Computed values

Within r2SCAN, Cu₅Ge₂Se₇ (C2) is found to have a formation energy relative to the convex hull of 0.0 meV/atom, a cohesion energy of 3.52 eV atom⁻¹, a total density of states (TDOS) at EF of 0.36 per eV per atom, a bare electronic specific heat coefficient γ of 11.9 mJ/(mol K²) and a density of 5.67 g/cm³. Within r2SCAN, NiGa₅ in which Co and In respectively replace 1 of 4 Ni and 6 of 20 Ga atoms is found to have an excess volume relative to the pure elements of -10.0 %, a formation enthalpy of -0.0934 eV/atom and a reaction energy for formation from competing phases of 0.073 eV/atom. the (100) B19 TiAu surface (Pmma) (thickness t = 9.2 Å) was studied in PBEsol+DMFT, where its linear specific heat coefficient γ equals 15.958 mJ/(mol K²). Within r2SCAN+rVV10, CuIn₂Se₄ (I4̄) is found to have a formation energy relative to the convex hull of 52 meV/atom, a cohesion energy of 3.39 eV atom⁻¹, a total density of states (TDOS) at EF of 0.68 per eV per atom, a bare electronic specific heat coefficient γ of 11.20 mJ/(mol K²) and a density of 5.61 g/cm³. Within r2SCAN, Ta3Ru2Pt (Pmma) is found to have a formation energy relative to the convex hull of 96 meV/atom, a cohesion energy of 7.44 eV atom⁻¹, a total density of states (TDOS) at EF of 0.73 per eV per atom, a bare electronic specific heat coefficient γ of 10.26 mJ/(mol K²), a density of 16.26 g/cm³ and a formation energy with SOC of -0.427 eV atom⁻¹. Within r2SCAN+rVV10, amorphous Sb23Sn9Te68 (remark: a learned potential made the glass) is found to have a vibrational entropy at 300 K of 6.17 k_B per atom and an energy of zero-point motion of 16.2 meV/atom. NiRh₂Ir₈ (C2/m) was studied in r2SCAN, where its formation energy relative to the convex hull equals 20 meV/atom, its cohesion energy equals 6.59 eV atom⁻¹, its total density of states (TDOS) at EF equals 0.99 per eV per atom, its bare electronic specific heat coefficient γ equals 25.6 mJ/(mol K²), its density equals 19.67 g/cm³ and its formation energy with SOC equals -0.010 eV atom⁻¹. Within r2SCAN, ScMg3Pd3 (R3m) is found to have a formation energy relative to the convex hull of 81 meV/atom, a cohesion energy of 3.69 eV atom⁻¹, a total density of states (TDOS) at EF of 0.33 per eV per atom, a bare electronic specific heat coefficient γ of 5.46 mJ/(mol K²) and a density of 5.73 g/cm³. Ni2SnSb (P-6m2) (-1.2% biaxial strain in the (0001) plane) was studied in PBEsol+DMFT, where its linear specific heat coefficient γ equals 6.064 mJ/(mol K²). Ba₂SrPt₄Sn₃ (P4̄m2) was studied in r2SCAN, where its formation energy relative to the convex hull equals 94 meV/atom, its cohesion energy equals 4.68 eV atom⁻¹, its total density of states (TDOS) at EF equals 0.52 per eV per atom, its bare electronic specific heat coefficient γ equals 12.4 mJ/(mol K²), its density equals 9.69 g/cm³ and its formation energy with SOC equals -0.803 eV atom⁻¹. Within PBEsol+DMFT, W4Fe (I4/m) (on the lattice of Cr4Fe) is found to have a linear specific heat coefficient γ of 18.660 mJ/(mol K²). Within r2SCAN+rVV10, BaAuUTe₃ (Cmcm) is found to have a formation energy relative to the convex hull of 23 meV/atom, a cohesion energy of 4.46 eV atom⁻¹, a total density of states (TDOS) at EF of 0.04 per eV per atom, a bare electronic specific heat coefficient γ of 0.60 mJ/(mol K²), a density of 8.10 g/cm³ and a formation energy with SOC of -1.173 eV atom⁻¹.